DFT results

| compound | theory | interface energy [J/m²] |
|---|---|---|
| film of W on BeTe(110) | DFT (r2SCAN) | 2.22 |
| film of TiAl2 on O-terminated diamond(110) | DFT (r2SCAN) | -3.20 |
| Au3Zn on 6H-SiC(0001) | DFT (r2SCAN) | 1.62 |
| Pt on BAs(110) | DFT (r2SCAN) | -0.0716 |
| film of Ru on AlSb(001) | DFT (r2SCAN) | 1.15 |
| ScCo on InGaAs2(001) | DFT (r2SCAN) | -0.14 |
| film of TaB2 on CdSe(000-1) | DFT (r2SCAN) | 1.03 |
| film of Zr3In on AlGaN2(000-1) | DFT (r2SCAN) | -1.66 |